DFT results

crystal & space group & method & result \\
\hline
Zn$_2$Cu$_3$ & R$\bar{3}$m & r2SCAN & first-neighbor distance r(Cu–Cu) 2.52 Å; first-neighbor distance r(Cu–Zn) 2.58 Å \\
NiMg & Fd$\bar{3}$m & r2SCAN & first-neighbor distance r(Ni–Ni) 2.40 Å; first-neighbor distance r(Mg–Ni) 2.74 Å \\
AgF & I4/mmm & r2SCAN & first-neighbor distance r(Ag–F) 2.38 Å \\
Rb3TaPo2S2 & Fmm2 & r2SCAN+rVV10 & first-neighbor distance r(Ta–S) 2.24 Å; first-neighbor distance r(Ta–Po) 2.74 Å; first-neighbor distance r(Rb–S) 3.31 Å \\
Pt$_3$IrLa$_6$ & P2$_1$/c & r2SCAN & first-neighbor distance r(La–Ir) 2.78 Å; first-neighbor distance r(La–Pt) 2.86 Å \\
Ag$_2$Pd$_5$Sb & I4/mmm & r2SCAN & first-neighbor distance r(Pd–Pd) 2.77 Å; first-neighbor distance r(Pd–Sb) 2.77 Å; first-neighbor distance r(Pd–Ag) 2.82 Å \\
IrNiNa$_2$O$_4$ & P2/m & r2SCAN+U & first-neighbor distance r(Ir–O) 2.01 Å; first-neighbor distance r(Ni–O) 2.08 Å; first-neighbor distance r(Na–O) 2.31 Å \\
Ga$_4$Pd$_2$Y$_3$ & C2/m & r2SCAN & first-neighbor distance r(Pd–Ga) 2.57 Å; first-neighbor distance r(Y–Ga) 2.96 Å; first-neighbor distance r(Y–Pd) 2.97 Å \\
CuNa$_2$Br$_4$ & C2/m & r2SCAN+U+rVV10 & first-neighbor distance r(Cu–Br) 2.44 Å; first-neighbor distance r(Na–Br) 2.86 Å \\
Bi$_3$O$_{10}$As$_2$ & P$\bar{1}$ & r2SCAN & first-neighbor distance r(As–O) 1.68 Å; first-neighbor distance r(Bi–O) 2.15 Å \\
Cs2CdU3S8 & R3m & r2SCAN+rVV10 & first-neighbor distance r(Cd–S) 2.70 Å; first-neighbor distance r(U–S) 2.70 Å; first-neighbor distance r(Cs–S) 3.28 Å \\
VInF$_3$ & C2/m & r2SCAN+U+rVV10 & first-neighbor distance r(V–F) 2.01 Å; first-neighbor distance r(In–F) 2.19 Å \\
BiMgK & P4/nmm & r2SCAN+rVV10 & first-neighbor distance r(Mg–Bi) 2.98 Å; first-neighbor distance r(K–Bi) 3.65 Å \\
HfTi2S6 & P-31m & r2SCAN+rVV10 & first-neighbor distance r(Ti–S) 2.43 Å; first-neighbor distance r(Hf–S) 2.52 Å \\
AuPd$_3$B & C2/m & r2SCAN & first-neighbor distance r(Pd–B) 2.13 Å; first-neighbor distance r(Pd–Au) 2.80 Å \\
Pd5AgP & P4/mmm & r2SCAN & first-neighbor distance r(Pd–P) 2.41 Å; first-neighbor distance r(Pd–Ag) 2.78 Å \\
RbNaPtP2 & Cmcm & r2SCAN & first-neighbor distance r(P–P) 2.18 Å; first-neighbor distance r(Pt–P) 2.40 Å; first-neighbor distance r(Na–P) 2.97 Å; first-neighbor distance r(Rb–P) 3.45 Å \\
Al$_3$RuHf$_3$Ge$_2$ & P$\bar{6}$2m & r2SCAN & first-neighbor distance r(Ru–Al) 2.55 Å; first-neighbor distance r(Al–Ge) 2.59 Å; first-neighbor distance r(Hf–Ru) 2.75 Å \\
Au6ZnIn & P4/mmm & r2SCAN & first-neighbor distance r(Au–Au) 2.86 Å; first-neighbor distance r(Au–Zn) 2.86 Å; first-neighbor distance r(Au–In) 2.91 Å \\
NiGdSi$_2$ & Cmcm & r2SCAN & first-neighbor distance r(Ni–Si) 2.26 Å; first-neighbor distance r(Gd–Si) 3.03 Å \\
NbCuGa2 & P4/mmm & r2SCAN & first-neighbor distance r(Cu–Ga) 2.73 Å; first-neighbor distance r(Nb–Ga) 2.73 Å \\
Li$_2$MnVP$_4$O$_{14}$ & P1 & r2SCAN+U & first-neighbor distance r(P–O) 1.51 Å; first-neighbor distance r(Mn–O) 1.90 Å; first-neighbor distance r(Li–O) 1.95 Å; first-neighbor distance r(V–O) 1.95 Å \\
Ni$_5$Co$_2$Hf$_2$ & C2/m & r2SCAN & first-neighbor distance r(Co–Co) 2.30 Å; first-neighbor distance r(Co–Ni) 2.34 Å; first-neighbor distance r(Ni–Ni) 2.38 Å; first-neighbor distance r(Hf–Ni) 2.69 Å \\
ErHo$_2$Li$_3$Se$_6$ & C2/m & r2SCAN & first-neighbor distance r(Er–Se) 2.83 Å; first-neighbor distance r(Li–Se) 2.83 Å; first-neighbor distance r(Ho–Se) 2.84 Å \\
Sn$_2$RbCsAs$_2$ & P3m1 & r2SCAN+rVV10 & first-neighbor distance r(Sn–As) 2.74 Å; first-neighbor distance r(Rb–As) 3.40 Å; first-neighbor distance r(Cs–As) 3.53 Å \\
Pt$_3$AgO$_6$ & Cmmm & r2SCAN & first-neighbor distance r(Pt–O) 1.99 Å; first-neighbor distance r(Ag–O) 2.31 Å \\
ZnCoLa$_4$ & F$\bar{4}$3m & r2SCAN & first-neighbor distance r(La–Co) 2.82 Å; first-neighbor distance r(Zn–Zn) 2.87 Å; first-neighbor distance r(La–Zn) 3.46 Å \\
Cs2Se & Pnma & r2SCAN+rVV10 & first-neighbor distance r(Cs–Se) 3.49 Å \\
SnIr$_5$Mg$_2$B$_2$ & P4/mbm & r2SCAN & first-neighbor distance r(Ir–B) 2.16 Å; first-neighbor distance r(Ir–Sn) 2.69 Å; first-neighbor distance r(Mg–B) 2.74 Å \\
BiFe$_6$Sc$_{12}$ & Im$\bar{3}$ & r2SCAN & first-neighbor distance r(Fe–Fe) 2.12 Å; first-neighbor distance r(Sc–Fe) 2.52 Å; first-neighbor distance r(Sc–Bi) 3.25 Å \\
HfCe$_2$Rb$_2$S$_6$ & C2/m & r2SCAN+rVV10 & first-neighbor distance r(Hf–S) 2.57 Å; first-neighbor distance r(Ce–S) 2.84 Å; first-neighbor distance r(Rb–S) 3.30 Å \\
SnTeSe & Pmn21 & r2SCAN+rVV10 & first-neighbor distance r(Sn–Se) 2.74 Å; first-neighbor distance r(Sn–Te) 2.91 Å \\